Crystal & Symmetry & Functional & Formation energy [eV/atom] \\
\hline
tetragonal BaHfN₂ & P4/nmm & optPBE-vdW & -1.54 \\